Compound  Space group  Method  Result
BaNb₇O₉  P4/mmm  r2SCAN  unit cell volume (Z = 1) 219.6 Å³; volume per atom 12.92 Å³
Zr₄Al  I4/m  r2SCAN  unit cell volume (10 atoms) 216.7 Å³